Computed values

Task: estimate the r2SCAN meta-GGA result for LaPtAg (Pnma).
Answer: spectral reflectance R(λ) at 450 nm 42 %, spectral reflectance R(λ) at 550 nm 40 %, spectral reflectance R(λ) at 633 nm 47 % and spectral reflectance R(λ) at 650 nm 49 %

Task: estimate the r2SCAN+rVV10 result for KNb6Te8 (P-3).
Answer: density 7.23 g/cm^3, energy relative to the most stable decomposition products 2 meV/atom, atomisation energy per atom 4.74 eV atom⁻¹ and N(EF) 0.22 per eV per atom

Q: What does r2SCAN+rVV10 with HSE06 band edges give for Ti vacancy in TiGeTe6 (C2/m) (in the growth that favours it most) (remark: further charges may be stable)?
A: The formation energy (charge -2, Fermi level at VBM) is 1.67 eV and the formation energy (charge -4, Fermi level at VBM) is 2.73 eV.

Task: estimate the r2SCAN meta-GGA result for SrScZn17 (R3m).
Answer: σ_abs/V for a small spherical nanoparticle in water at λ = 400–700 nm 8.9 μm²/μm³ and σ_abs/V for a small spherical nanoparticle in water at λ = 700–1350 nm 4.2 μm²/μm³

Q: What does r2SCAN meta-GGA give for the NiP–AlGaN2(10-10) interface?
A: The interfacial energy per unit area (γ_int) is 1.71 J/m2.

Q: What does r2SCAN meta-GGA give for Ba2Ge3 (Imm2)?
A: The resistivity × MFP, worst axis is 104 ×10⁻¹⁶ Ω m².

Task: estimate the r2SCAN+rVV10 result for La6Ge3SeS2 (C2/m).
Answer: formation energy -1.70 eV atom⁻¹

Q: What does r2SCAN+rVV10 give for Co(100) (Fm-3m) deposited on PaN(100) (Fm-3m)?
A: The W_sep is 2.97 J/m2, the shortest interatomic distance across the interface is 2.83 Å and the contact potential difference Φ(Co) − Φ(PaN) is 1.76 eV.

Task: estimate the r2SCAN+U+rVV10 result for CoCrI6 (C2/c).
Answer: number of 3d electrons per cobalt atom in filled states 7.4, occupied Co 3d band centre relative to EF -3.95 eV, number of 3d electrons per chromium atom in filled states 4.7, occupied Cr 3d band centre relative to EF -2.44 eV, number of 5p electrons per iodine atom in filled states 5.3 and occupied I 5p band centre relative to EF -2.00 eV

Q: What does r2SCAN with HSE06 band edges give for Ge at the P position in defect zinc-blende Si3P4?
A: The ε(+1/0) − Ev is 0.53 eV and the Ec − ε(+1/0) is 0.49 eV.

Q: What does r2SCAN meta-GGA give for Sr3Ag3Al (C2/m) (remark: metallic, and in good metals electrons carry most of the heat)?
A: The B/G ratio is 2.51, the P-wave velocity VP is 3.22 km/s, the speed of sound (transverse waves) is 1.64 km/s, the average sound speed v_avg is 1.84 km/s, the T_Debye is 178 K and the minimum lattice contribution to the thermal conductivity is 0.38 W/mK.

Task: estimate the DD-RSH-CAM result for Si on the N site in β-Si3N4 (Wyckoff 2c, x = 1/3, y = 2/3, z = 0.25) (remark: further charges may be stable).
Answer: 0–0 transition energy for hole capture starting from charge state -1 4.92 eV, reorganisation energy λ for hole capture by a centre of charge -1 0.77 eV, mean phonon energy of the q → q + 1 hole-capture transition with q = -1 90 meV, HR factor S, lower limit (h⁺ capture, charge state -1) 8.6, crossing-point barrier for nonradiative multiphonon hole capture by the center in charge state -1 5.55 eV and peak photon energy emitted if hole capture by the -1 charge state is radiative 4.15 eV

Task: estimate the HSE06+SOC result for free holes in LiMg2Ga (Fm-3m).
Answer: thermoelectric power at 600 K and a carrier density of 1e+18 cm⁻³ -5 uV/K, thermoelectric power at 600 K and a carrier density of 1e+19 cm⁻³ -5 uV/K, thermoelectric power at 600 K and a carrier density of 1e+20 cm⁻³ -4 uV/K and thermoelectric power at 600 K and a carrier density of 1e+21 cm⁻³ 5 uV/K

Task: estimate the r2SCAN meta-GGA result for Sc4Ti3WN8 (Pmmn).
Answer: density 6.25 g/cm^3, atomisation energy per atom 6.66 eV atom⁻¹ and N(EF) 0.21 per eV per atom

Task: estimate the r2SCAN meta-GGA result for Mn3FeIr12 (P4/mmm).
Answer: shortest Fe–Ir distance 2.69 Å, shortest Ir–Ir distance 2.69 Å and shortest Mn–Ir distance 2.70 Å

Q: What does HSE06 hybrid DFT give for the (110) facet of ScZr5Ru4 (P4/mmm) (9.2 Å thick film)?
A: The mean density of states in a window of roughly ±0.2 eV centred on EF is 0.615 states/eV per atom.